Computed values

ordered K₀.₅Na₀.₅CeBr₄ (space group P2/m) by HSE06 → theoretical VBM–CBM gap 4.66 eV
MgSbAsO₆ (space group P3̄1c) by HSE06 → theoretical VBM–CBM gap 4.65 eV
Ba₁₀MgMn₆O₂₄F₂ (space group P1) by HSE06 → theoretical VBM–CBM gap 2.72 eV
Ba₂Zn₅O₇ (space group Cmc2₁) by r2SCAN → theoretical VBM–CBM gap 2.31 eV